compound  space group  method  result
MgTaF6  P-1  r²SCAN  elastic constant C$_{45}$ 1.8 GPa; elastic constant C$_{46}$ -5.9 GPa; elastic constant C$_{56}$ -15.1 GPa
NbO$_{2}$F  Cc, no. 9  r²SCAN  elastic constant C$_{46}$ -25.1 GPa
Nb4SnB2P  P-6m2  r²SCAN  elastic constant C$_{11}$ 298 GPa; elastic constant C$_{12}$ 106 GPa; elastic constant C$_{13}$ 128 GPa; elastic constant C$_{33}$ 319 GPa; elastic constant C$_{44}$ 150 GPa
P$_{2}$TeSe$_{6}$  R3, no. 146  r²SCAN+rVV10 and r²SCAN  elastic constant C$_{15}$ -4.9 GPa